Computed values

Q: What does hybrid DFT (HSE06) give for Fe2ZnLaO6 in No. 6?
A: The sizes of the largest moments within atomic spheres (Fe) is 3.86 μB.

Task: estimate the hybrid DFT (HSE06) result for TaMgBa2O6 in No. 225.
Answer: sizes of the largest moments within atomic spheres (O) 0.18 μB

Task: estimate the hybrid DFT (HSE06) result for Ba4Fe2WMoO12 in C2.
Answer: sizes of the largest moments within atomic spheres (Fe) 3.49 μB

Task: estimate the hybrid DFT (HSE06) result for VMgP2O7 in No. 14.
Answer: sizes of the largest moments within atomic spheres (V) 2.28 μB